Calculations on a (100)-oriented surface of orthorhombic YCuS2 (space group Pnma) (outermost layer CuS, subsurface Y, from the bulk band edges) with r2SCAN meta-GGA yield a surface electron affinity of 4.23 eV. With HSE06 hybrid DFT, we obtain for a (010)-oriented surface of orthorhombic Rb2CrO4 (space group Pnma) (outermost layer O, subsurface Rb2CrO2, from the bulk band edges) a surface electron affinity of 2.79 eV. Calculations on a (001)-oriented surface of orthorhombic BaSr2O3 (space group Immm) (outermost layer a half layer of BaO, subsurface Sr, from the bulk band edges) with HSE06 hybrid DFT yield a surface electron affinity of -0.04 eV. Calculations on a (001)-oriented surface of monoclinic Cu2ZnSiTe2S2 (space group C2) (outermost layer a half layer of Zn, subsurface Te, from the bulk band edges) with r2SCAN meta-GGA yield a surface electron affinity of 3.91 eV. Calculations on a (110)-oriented surface of orthorhombic La4Ga6O15 (space group Ima2) (outermost layer a half layer of Ga, subsurface O, from the bulk band edges) with r2SCAN meta-GGA yield a surface electron affinity of 2.58 eV. With r²SCAN+U+rVV10, we obtain for a (010)-oriented surface of triclinic C4H20MnN4O18V6 (space group P-1) (outermost layer O, subsurface H and OH2, from the bulk band edges) a surface electron affinity of 4.27 eV. With HSE06 hybrid DFT, we obtain for a (111)-oriented surface of tolovkite (IrSbS) (outermost layer 3 Sb, subsurface S, from the bulk band edges) a surface electron affinity of 3.38 eV. With HISS, we obtain for the (001) surface of Ca2CdO3 (space group Immm) (20.0 Å film) a surface electron affinity of 1.28 eV. Calculations on a (0001)-oriented surface of benitoite (BaTiSi3O9) (outermost layer a half layer of BaTi, subsurface 3 O, from the bulk band edges) with HSE06 hybrid DFT yield a surface electron affinity of -0.33 eV. With r²SCAN+D3(BJ), we obtain for a (110)-oriented surface of cubic CdPo (space group F-43m) (d_slab = 14.2 Å) a surface electron affinity of 4.29 eV. With HSE06 hybrid DFT, we obtain for a (111)-oriented surface of cubic Li2PtH6 (space group Fm-3m) (d_slab = 7.6 Å) a surface electron affinity of 2.43 eV. With TASK, we obtain for a (010)-oriented slab of HgGa2Se2 (film thickness ca. 9 Å, Miller–Bravais indices {11-20} in the hexagonal parent, S substitution at the outermost Se positions) an electron affinity of 3.62 eV. With HSE06 hybrid DFT, we obtain for a (100)-oriented surface of orthorhombic C8H12CoN2O4S (space group Pmc21) (outermost layer O, subsurface CoSO2, from the bulk band edges) a surface electron affinity of 3.65 eV. With HSE06 hybrid DFT, we obtain for a (0001)-oriented surface of rhombohedral CuCoO3 (space group R-3) (outermost layer Cu, subsurface 3 O, from the bulk band edges) a surface electron affinity of 4.67 eV. With HSE12, we obtain for a (111)-oriented slab of Cs2ThI6 (thickness t ≈ 14 Å (ordered-cell indices), Cl substitution at the outermost I sites) an electron affinity of 1.62 eV. Calculations on a (100)-oriented surface of orthorhombic Ba(NO3)Cl (space group Pnma) (outermost layer Ba, subsurface O, from the bulk band edges) with HSE06 hybrid DFT yield a surface electron affinity of 3.52 eV. Calculations on a (10-1)-oriented surface of monoclinic LiBa2GaS4 (space group P21/m) (outermost layer Li, subsurface Ba, from the bulk band edges) with HSE06 hybrid DFT yield a surface electron affinity of 1.56 eV. Calculations on a (101)-oriented surface of tetragonal MgZn2BeO4 (space group I-42m) (outermost layer a half layer of Be, subsurface O, from the bulk band edges) with HSE06 hybrid DFT yield a surface electron affinity of 3.33 eV. With DFT (PBEsol), we obtain for a (110)-oriented surface of orthorhombic SrO2 (space group Immm) (d_slab = 9.1 Å) a surface electron affinity of 1.58 eV. Calculations on a (100)-oriented surface of monoclinic Sr6Y2Al4O15 (space group C2) (outermost layer O, subsurface SrYO and Al, from the bulk band edges) with HSE06 hybrid DFT yield a surface electron affinity of -0.35 eV. With HSE06 hybrid DFT, we obtain for a (001)-oriented surface of monoclinic TeSe2 (space group C2/m) (outermost layer a half layer of Te, subsurface Se, from the bulk band edges) a surface electron affinity of 3.67 eV. With HSE06 hybrid DFT, we obtain for a (100)-oriented surface of monoclinic PdSeO3 (space group P21/m) (outermost layer Se, subsurface 3 O, from the bulk band edges) a surface electron affinity of 2.72 eV. With r2SCAN meta-GGA, we obtain for a (01-12)-oriented surface of rhombohedral MgIrF6 (space group R-3) (outermost layer a half layer of F, subsurface 2 F and MgIr, from the bulk band edges) a surface electron affinity of 7.08 eV. With r²SCAN+rVV10, we obtain for a (11-1)-oriented surface of triclinic C12H8Hg2I4N6 (space group P-1) (outermost layer H (out of CH3), subsurface CH2 (out of CH3) and 2 C, from the bulk band edges) a surface electron affinity of 4.73 eV.